Computed values

crystal  space group  functional  result
SnPbAuBr7  P1  PET-MAD-S 1.6 (machine-learned potential)  unit-cell volume (Z = 1) 322.3 Å³
La₅CsH₅S₄  R3m, no. 160  r²SCAN  cell volume (hexagonal axes) 978.8 Å³; number of atoms in the cell 45
CoFeTa₄  I422, no. 97  AM05  volume of the unit cell (12 atoms) 180.7 Å³; volume per atom 15.06 Å³
IrRuHfSc  Imm2, no. 44  PBEsol  unit cell volume (Z = 2) 131.1 Å³; volume per atom 16.38 Å³
cesium silver indium chloride double perovskite  Fm3̄m, no. 225  PBE  unit-cell volume (Z = 4) 1207 Å³
Mn₂TeO₆  P3̄1m, no. 162  r2SCAN+U  unit cell volume 93.78 Å³; number of atoms in the cell 9
Zr₃HfSi₂Ge₂  Pm, no. 6  PET-MAD-S 1.6 (machine-learned potential)  volume of the conventional unit cell 144.3 Å³; number of formula units Z 1; volume per atom 18.04 Å³
PdIrTi₂Si₄  Pm, no. 6  PET-OMat-S (machine-learned potential)  conventional cell volume (Z = 1) 117.7 Å³
AuCa₃N  Pm3̄m, no. 221  r2SCAN+SOC  volume of the unit cell (5 atoms) 110.2 Å³; volume per atom 22.05 Å³
Cu₄GeSi₃O₁₂  Pmm2, no. 25  r2SCAN+U+rVV10  conventional cell volume 225.8 Å³; number of atoms in the cell 20
CuCa₂SrN  P4/mmm, no. 123  PET-OMAD-S (machine-learned potential)  unit-cell volume (5 atoms) 117.2 Å³
zinc-blende gallium phosphide  F4̄3m, no. 216  GFN1-xTB (tight binding)  unit cell volume 180.3 Å³; number of atoms in the cell 8